First-principles data

Q: What does PBEsol give for AlGaIn6P8 in R3m?
A: The softest optical mode frequency at q = 0 (negative if unstable) is 28.87 cm-1.

Task: estimate the r2SCAN result for KPO2F2 in Pnma.
Answer: convex hull distance ΔE_hull 4 meV/atom, crystal binding energy relative to isolated atoms 4.65 eV/atom and ρ_calc 2.51 g cm⁻³

Task: estimate the r2SCAN result for La5Si3 in P63/mcm.
Answer: number of interstitial electrons per formula unit 0.09

Q: What does r2SCAN give for Ti3MgN4 in Pm-3m (spin-orbit: if heavy)?
A: The phonon-limited resistivity at 300 K along the most conductive direction (r2SCAN, with any spin-orbit correction) is 22.77 μΩ cm, the resistivity anisotropy ρ_max/ρ_min (r2SCAN, with any spin-orbit correction) is 1.00, the ρph(77 K) from Ziman's formula (r2SCAN, with any SOC correction) is 1.49 μΩ cm, the phonon-limited TCR at 300 K (r2SCAN, including any SOC correction) is 0.451 % per K, the electron transport relaxation time τtr at 300 K (Drude model, r2SCAN, incl. any SOC correction) is 6.8 fs and the r²SCAN intraband plasma frequency with spin-orbit coupling correction, if any is 5.62 eV.

Q: What does r2SCAN+rVV10 give for Cd substituting for In in GaInS3 in P6_1 (1/6 substitution)?
A: The M_tot per cell is 1 μ_B and the maximum spin magnetic moment on a single atom is 0.227 μ_B.

Q: What does r2SCAN give for Sn4LiSe8 in F-43m?
A: The E_form is -0.5 eV/atom.

Task: estimate the r2SCAN result for Sn4Rh2Sr3 in C2/m.
Answer: shortest Rh–Sn bond length 2.62 Å, shortest Sr–Rh bond length 3.26 Å and shortest Sr–Sn bond length 3.43 Å

Task: estimate the r2SCAN result for Au3SrSi2 in C2/m.
Answer: bare plasma frequency ωpl 4.16 eV, Fermi velocity vF (rms) 5.95 ×10⁵ m/s, ρ0λ product 18.4 ×10⁻¹⁶ Ω m², minimum plasma frequency 2.83 eV, largest principal plasma frequency 5.27 eV and figure of merit ρλ along the optimal transport axis 12.5 ×10⁻¹⁶ Ω m²

Q: What does r2SCAN+rVV10 give for BaIn3Bi in I4mm?
A: The EF-referenced center of mass of the occupied Bi 6s partial DOS is -10.97 eV, the number of electrons in occupied 6p states per Bi atom is 3.7 and the EF-referenced center of mass of the occupied Bi 6p partial DOS is -2.79 eV.

Q: What does r2SCAN give for In4HgSb4Se in R3m (ε_[11-20] = +0.8%, uniaxial)?
A: The unit-cell parameter a is 4.609 Å, the unit-cell parameter c is 55.76 Å, the ρ_calc is 5.921 g cm⁻³, the average nearest-neighbor distance is 2.769 Å, the distance from selenium to the closest atom in its first coordination shell is 2.617 Å and the longest center-to-vertex distance in the Se coordination polyhedron is 2.834 Å.

Task: estimate the r2SCAN result for Ni2La3Si2N3 in I4/mmm.
Answer: theoretical bandgap 0.0 eV

Q: What does r2SCAN give for CuPt2Mn in P4/mmm?
A: The principal EFG component Vzz at the Mn site is -1.66 ×10²¹ V/m², the Mn quadrupolar asymmetry parameter ηQ is 0.53, the absolute value of the nuclear quadrupole coupling constant of manganese is 13.2 MHz, the highest Mn NQR frequency is 3.78 MHz, the principal EFG component Vzz at the Cu site is -1.50 ×10²¹ V/m² and the Cu quadrupolar asymmetry parameter ηQ is 0.17.

Task: estimate the r2SCAN result for Mg2Ru5GaB2 in Pmc21.
Answer: magnetic moment 0.0 μ_B/atom

Q: What does PBEsol+D3 give for Al4GaP5 in I-4 (on the lattice of Al4GaAs5)?
A: The mh* (harmonic average over directions) is 0.276 m0.

Q: What does r2SCAN+rVV10 with HSE06 band edges give for Pm substituting for Cd in ordered Cd0.5Zn0.5Se in Pmn2_1 (in the growth regime where the defect forms most readily)?
A: The formation energy at the VBM for charge state +1 is -0.14 eV and the formation energy at the VBM for charge state 0 is 1.69 eV.

Task: estimate the r2SCAN result for Ba3MgN2O in P4/mmm.
Answer: ρ_calc 4.949 g cm⁻³, average nearest-neighbor distance 2.362 Å, unit-cell parameter a 4.085 Å, unit-cell parameter c 9.658 Å and ⟨d⟩ from the Mg site to its 2 NNs 1.964 Å

Task: estimate the r2SCAN+rVV10 result for tetragonal LaCuOS(001) deposited on antifluorite K2Te(110), fit 2.
Answer: ideal work of separation (W_sep) 0.804 J m-2 and smallest cross-interface atomic separation 2.56 Å

Task: estimate the r2SCAN result for scheelite-type VScO4 in I4_1/a (at T = 600 K).
Answer: cubic-to-harmonic force ratio in percent at classical thermal displacements 20, four-phonon share of heat-carrying phonon scattering in per cent 9 and percent of lattice heat conduction due to interband phonon tunneling 31

Q: What does PET-OMat-S (machine-learned potential) give for IrAgNi2Al4 in I4mm?
A: The softest optical mode frequency at q = 0 (negative if unstable) is 96.86 cm-1.

Q: What does r2SCAN+U+rVV10 give for Mn3FeO8 in R-3m?
A: The m* of holes parallel to the (001) plane is 1.8 m0 and the mh* (∥ c) is 47 m0.

Task: estimate the HSEsol result for Ti2N in P-3m1.
Answer: theoretical bandgap 0.0 eV

Q: What does r2SCAN+SOC give for Co4Hf3Mg in R-3m?
A: The magnetocrystalline anisotropy constant is 0.65 MJ/m³, the magnetocrystalline anisotropy energy is 0.12 meV per magnetic atom, the magnetocrystalline anisotropy field μ₀H_A is 8.0 T, the magnetic hardness parameter κ is 4.40, the theoretical (BH)_max is 8 kJ/m³ and the spin magnetization μ₀M is 0.21 T.

Task: estimate the r2SCAN result for Al4NiY2Si2 in I4/mmm (remark: metallic, and in good metals electrons carry most of the heat).
Answer: bulk/shear modulus ratio 1.41, longitudinal elastic wave velocity (vl) 6.91 km s⁻¹, shear wave velocity 4.17 km s⁻¹, average sound speed v_avg 4.61 km s⁻¹, θ_Debye 525 K and glass limit of κ_lat 1.2 W/mK

Q: What does r2SCAN give for PtCo2S4 in Fd-3m (at T = 300 K)?
A: The frequency at which the normalised accumulated lattice thermal conductivity reaches 50% is 53 cm-1 and the frequency at which the normalised accumulated lattice thermal conductivity reaches 90% is 192 cm-1.